DFT results

r2SCAN meta-GGA predicts that La3CuSnS7 in P6_3 has a stiffness coefficient c11 of 108 GPa, a stiffness coefficient c12 of 34.5 GPa, a stiffness coefficient c13 of 47.9 GPa, a stiffness coefficient c33 of 59.5 GPa and a stiffness coefficient c44 of 32.9 GPa.
HSE06+SOC gives electrons in Bi2TeSe2 in R3m a Seebeck coefficient at 600 K and a carrier concentration of 1e+19 cm⁻³ of -128 uV/K and a Seebeck coefficient at 600 K and a carrier concentration of 1e+20 cm⁻³ of -81 uV/K.
r2SCAN meta-GGA predicts that amorphous Ge27As18Se55 (remark: a learned potential made the glass) has a dielectric constant κ (static) of 10.367.
r2SCAN meta-GGA predicts that the (010) surface of Cu2HgSiSe3S in Cm (Cu-terminated, with Se beneath, from the bulk band edges) has a surface IP of 5.4 eV.
r2SCAN meta-GGA gives Mn3Si in Pmmn (remark: metallic, and in good metals electrons carry most of the heat) a B/G of 1.51, a compressional wave velocity of 5.75 km/s, a transverse speed of sound of 3.41 km/s, a mean sound speed of 3.78 km/s, a Debye temperature of 485 K and a κph,min of 1.3 W/m·K.
r2SCAN meta-GGA gives CuMgO2 in C2/m a ΔHf of -1.8 eV atom⁻¹.
r2SCAN meta-GGA gives the (31-1) surface of Mg2Ti3O8 in C2/m (O-terminated, with O and TiO beneath, from the bulk band edges) a conduction band minimum below the vacuum level of 4.3 eV.
HSE06 hybrid DFT predicts that Au3Sb in Cmcm has a computed electronic band gap Eg with SOC included of 0.00 eV.